First-principles data

Q: What does r²SCAN give for Sr2CuF7 in C2/c?
A: The avg. Bader charge (Sr) is 1.73 e, the avg. Bader charge (Cu) is 1.61 e and the avg. Bader charge (F) is -0.72 e.

Q: What does r²SCAN give for TiFe2Ni9 in P4/mmm?
A: The avg. Bader charge (Ti) is 1.45 e, the avg. Bader charge (Fe) is 0.54 e and the avg. Bader charge (Ni) is -0.28 e.

Task: estimate the r2SCAN+rVV10 result for Y6BiP2Se3 in C2/m.
Answer: avg. Bader charge (Y) 1.75 e, avg. Bader charge (Bi) -1.69 e, avg. Bader charge (P) -2.10 e and avg. Bader charge (Se) -1.54 e

Q: What does r²SCAN give for Sr5Cu2O8 in I4/mmm?
A: The avg. Bader charge (Sr) is 1.58 e, the avg. Bader charge (Cu) is 1.14 e and the avg. Bader charge (O) is -1.27 e.